Calculated properties

DFT-r2SCAN run on La2Rh2Si (C2/c) (remark: metallic, and in good metals electrons carry most of the heat) finished: B/G = 4.06, compressional wave velocity = 3.86 km s⁻¹, sound velocity vT (shear mode) = 1.66 km s⁻¹, mean sound speed = 1.88 km s⁻¹, Debye temperature θD = 201 K, amorphous limit of the lattice thermal conductivity = 0.52 W/m-K
DFT-r2SCAN run on In3Nb12Ta(122) surface (Pmmm, No. 47) finished: γ_surf = 2.18 J/m2
r²SCAN+U run on KNaMoF6 (P-31c) finished: magnitude of CQ(Na) = 1.10 MHz, highest Na NQR frequency = 0.550 MHz, EFG Vzz (Mo) = 19.8 ×10²¹ V/m², η of the EFG at Mo = 0.00, magnitude of CQ(Mo) = 10.5 MHz, highest Mo NQR frequency = 3.16 MHz
DFT-r2SCAN run on BaPdScS3 (Cmcm) finished: ε′(633 nm) = 7.3, ε2 at 633 nm = 2.6